- strontium lanthanum gallate (SrLaGaO<sub>4</sub>) (space group I4mm), Li on the Sr site, in the growth limit that most favours this defect: r²SCAN with HSE06 band edges formation energy with Fermi level at valence band top (charge +1) 2.13 eV, formation energy with Fermi level at valence band top (charge 0) 2.39 eV, formation energy with Fermi level at valence band top (charge -1) 3.48 eV
- TiAg<sub>6</sub>Al<sub>6</sub> (space group Immm): DFT-PBEsol density of states within about 0.4 eV of the Fermi level 0.370 states/eV per atom